| Formula | Symmetry | Theory | Remark | Total spin moment [μB per formula unit] |
|---|---|---|---|---|
| Mn₃Au₃Sn₂ intermetallic | Amm2, No. 38 | PBE | another spin order may be lower | 11.43 |
| Y₂InAs (yttrium indium arsenide) | I4₁/amd, No. 141 | r2SCAN | - | 0.00 |